{"compound": "CdAu2F12", "space_group": "C2/c", "method": "DFT-r2SCAN", "cell volume V [Å³]": 876.0, "number of atoms in the cell": 60}
{"compound": "HfZrAsP", "space_group": "P63mc", "method": "DFT-r2SCAN", "cell volume V [Å³]": 152.7, "number of atoms in the cell": 8}
{"compound": "CsLiF2", "space_group": "C2/c", "method": "r2SCAN+rVV10", "cell volume V [Å³]": 551.0, "number of formula units Z": 8}
{"compound": "Y2TeS2", "space_group": "Immm", "method": "r2SCAN+rVV10", "cell volume V [Å³]": 298.7, "number of formula units Z": 2}
{"compound": "V2Ir6B", "space_group": "Fm-3m", "method": "DFT-r2SCAN", "cell volume V (Z = 4) [Å³]": 484.2}
{"compound": "Pt5SnSi", "space_group": "P4/mmm", "method": "MACE-MPA-0 (machine-learned potential)", "cell volume V [Å³]": 113.8, "number of formula units Z": 1}
{"compound": "Mg3Cu3P4", "space_group": "P-43m", "method": "DFT-r2SCAN", "cell volume V [Å³]": 176.8, "number of formula units Z": 1}
{"compound": "Al2B3N4P", "space_group": "Imm2", "method": "DFT-r2SCAN", "cell volume V (Z = 2) [Å³]": 175.6}
{"compound": "RbSbTe2", "space_group": "R3m", "method": "DFT-HSE06", "cell volume V (hexagonal axes) [Å³]": 449.1, "number of formula units Z": 3}
{"compound": "ScSi2", "space_group": "Cmcm", "method": "CHGNet 0.3.0 (machine-learned potential)", "remark": "doubtful: it relaxed to a cell whose proportions differ from the given one's by over 8%", "cell volume V (12 atoms) [Å³]": 207.7}
{"compound": "SiO2", "space_group": "Fddd", "method": "BKS (force field)", "cell volume V [Å³]": 660.2, "number of formula units Z": 16, "volume per atom [Å³]": 13.75}
{"compound": "HfMnRhFe", "space_group": "P4222", "method": "DFT-PBEsol", "cell volume V (Z = 4) [Å³]": 225.7}